Computed values

We ran r2SCAN on In3ZnMg4Ba2 [P-4m2, No. 115] and found that its σ_abs/V for a small spherical nanoparticle in water at λ = 400–700 nm is 20 μm²/μm³ and its σ_abs/V for a small spherical nanoparticle in water at λ = 700–1350 nm is 7.7 μm²/μm³.
When MgRh2Zn [P4/mmm] is calculated with r2SCAN, the σ_abs/V for a small spherical nanoparticle in water at λ = 400–700 nm is 23 μm²/μm³ and the σ_abs/V for a small spherical nanoparticle in water at λ = 700–1350 nm is 5.6 μm²/μm³.
We ran r2SCAN on PtIr2Mg3Y2La [Amm2, No. 38] and found that its σ_abs/V for a small spherical nanoparticle in water at λ = 400–700 nm is 16 μm²/μm³ and its σ_abs/V for a small spherical nanoparticle in water at λ = 700–1350 nm is 4.9 μm²/μm³.
When Ir6TaMg5 [Immm, No. 71] is calculated with r2SCAN, the σ_abs/V for a small spherical nanoparticle in water at λ = 400–700 nm is 16 μm²/μm³ and the σ_abs/V for a small spherical nanoparticle in water at λ = 700–1350 nm is 6.6 μm²/μm³.
We ran r2SCAN on Na2HgPb [F-43m] and found that its σ_abs/V for a small spherical nanoparticle in water at λ = 400–700 nm is 13 μm²/μm³ and its σ_abs/V for a small spherical nanoparticle in water at λ = 700–1350 nm is 4.9 μm²/μm³.
When ZnHf2Si2 [C2/m, No. 12] is calculated with r2SCAN, the σ_abs/V for a small spherical nanoparticle in water at λ = 400–700 nm is 12 μm²/μm³ and the σ_abs/V for a small spherical nanoparticle in water at λ = 700–1350 nm is 4.7 μm²/μm³.
We ran r2SCAN on C14 Ru2Gd and found that its σ_abs/V for a small spherical nanoparticle in water at λ = 400–700 nm is 11 μm²/μm³ and its σ_abs/V for a small spherical nanoparticle in water at λ = 700–1350 nm is 3.3 μm²/μm³.
When FeIrPt2 [Cmmm] is calculated with r2SCAN, the σ_abs/V for a small spherical nanoparticle in water at λ = 400–700 nm is 11 μm²/μm³ and the σ_abs/V for a small spherical nanoparticle in water at λ = 700–1350 nm is 3.2 μm²/μm³.
When ZnPd8Mg2 [P4/mmm, No. 123] is calculated with r2SCAN, the σ_abs/V for a small spherical nanoparticle in water at λ = 400–700 nm is 19 μm²/μm³ and the σ_abs/V for a small spherical nanoparticle in water at λ = 700–1350 nm is 4.9 μm²/μm³.
When Ta2NbB2 [P4/mbm] is calculated with r2SCAN, the σ_abs/V for a small spherical nanoparticle in water at λ = 400–700 nm is 12 μm²/μm³ and the σ_abs/V for a small spherical nanoparticle in water at λ = 700–1350 nm is 4.6 μm²/μm³.
When Zn3CaSb3 [P6_3/m, No. 176] is calculated with r2SCAN+rVV10, the σ_abs/V for a small spherical nanoparticle in water at λ = 400–700 nm is 8.1 μm²/μm³ and the σ_abs/V for a small spherical nanoparticle in water at λ = 700–1350 nm is 7.7 μm²/μm³.
We ran r2SCAN on AgAuZn6 [P-6m2] and found that its σ_abs/V for a small spherical nanoparticle in water at λ = 400–700 nm is 9.6 μm²/μm³ and its σ_abs/V for a small spherical nanoparticle in water at λ = 700–1350 nm is 4.3 μm²/μm³.